First-principles data

Crystal & Symmetry & System & Functional & Result \\
\hline
barium cadmium fluoride BaCd₂F₇ & I4/mmm & - & HSE06 & magnitude of the largest F magnetic moment within atomic spheres 0.48 Bohr magnetons \\
Mg₅Se₄S & Immm & Fe_Mg center, most favourable growth environment for this defect, position 4i, (x, y, z) = (0, 0, 0.2) & r²SCAN with HSE06 band edges & ΔHf (EF = E_VBM + Eg/2) 0.58 eV \\